Calculated properties

* Ba$_{2}$O$_{12}$Pt$_{3}$Sb (R$\bar{3}$m, #166): DFT-r2SCAN Fermi-level density of states g(E$_{F}$) in the presence of SOC 0.36 per eV per atom
* Mg$_{4}$PtZn (F$\bar{4}$3m, #216): DFT-r2SCAN Fermi-level density of states g(E$_{F}$) in the presence of SOC 0.36 per eV per atom, cohesive energy with SOC 2.65 eV atom⁻¹
* Lu2Ir3Si5 (Ibam): DFT-r2SCAN Fermi-level density of states g(E$_{F}$) in the presence of SOC 0.31 per eV per atom, cohesive energy with SOC 6.05 eV atom⁻¹
* BiNi$_{2}$Te (P$\bar{6}$m2, #187): DFT-r2SCAN Fermi-level density of states g(E$_{F}$) in the presence of SOC 0.65 per eV per atom
* BiC$_{2}$Y$_{4}$Zn (P$\bar{6}$m2, #187): DFT-r2SCAN Fermi-level density of states g(E$_{F}$) in the presence of SOC 0.28 per eV per atom
* In$_{2}$Pt (Fm$\bar{3}$m, #225): DFT-r2SCAN Fermi-level density of states g(E$_{F}$) in the presence of SOC 0.37 per eV per atom
* HfIr$_{4}$Y$_{3}$ (P4/mmm, #123): DFT-r2SCAN Fermi-level density of states g(E$_{F}$) in the presence of SOC 0.40 per eV per atom, cohesive energy with SOC 6.37 eV atom⁻¹
* Hf$_{4}$N$_{2}$SnZn (P$\bar{6}$m2, #187): DFT-r2SCAN Fermi-level density of states g(E$_{F}$) in the presence of SOC 0.28 per eV per atom